Computed values

Task: estimate the PBEsol result for Ge5Sn in P3m1, #156.
Answer: volume of the conventional unit cell (Z = 1) 148.7 Å³

Task: estimate the r2SCAN result for MgPt in P4/mmm, #123.
Answer: volume of the unit cell 30.90 Å³, number of atoms in the cell 2 and volume per atom 15.45 Å³

Task: estimate the PBEsol result for BaCuSn2 in Cmcm, #63.
Answer: cell volume 422.1 Å³, number of atoms in the cell 16 and volume per atom 26.38 Å³

Q: What does r2SCAN give for RuTa5 in Cmmm, #65?
A: The volume of the unit cell is 206.4 Å³, the number of atoms in the cell is 12 and the volume per atom is 17.20 Å³.

Q: What does PBEsol give for rock-salt NSc in Fm-3m, #225?
A: The unit-cell volume (Z = 4) is 89.47 Å³ and the volume per atom is 11.18 Å³.

Q: What does HSE06+D3 give for Cs3Mg2ZnAs3 in Pmmn?
A: The cell volume is 498.2 Å³ and the number of atoms in the cell is 18.

Task: estimate the r2SCAN result for Mo3Ta3W2 in Immm, #71.
Answer: unit cell volume 263.1 Å³ and number of formula units Z 2

Task: estimate the PBE result for RuNiSi in F-43m.
Answer: conventional cell volume 167.8 Å³ and number of atoms in the cell 12